First-principles data

Compound	Space group	Theory	Remark	Result
alpha-Y2Si2O7	P-1	a photodiode's simulation (drift-diffusion, with HSE06's gap and AMSET on r2SCAN's bands)	for evenly absorbed light, since the calculation absorbs none	photodiode 3 dB bandwidth 0.08 GHz; photocurrent density at saturation 28.4 A/cm²
monoclinic Bi5CsS8	C2/m	a photodiode's simulation (drift-diffusion, with HSE06's gap and carriers and r2SCAN+rVV10's spectrum)	-	photodiode 3 dB bandwidth 1.08 GHz; product of 3 dB bandwidth and QE 0.61 GHz; photocurrent density at saturation 877.0 A/cm²; quantum efficiency η at λ = 850 nm 56 %